{"formula": "Y₂MnFeCl₂", "sg": "#156", "xc": "r2SCAN+rVV10", "μ_0M_s [T]": 0.037, "spin polarisation at the Fermi level [%]": 19}
{"formula": "Li₃PaSn₂S₆", "sg": "#12", "xc": "DFT (r2SCAN)", "ΔHf [eV atom⁻¹]": -1.24}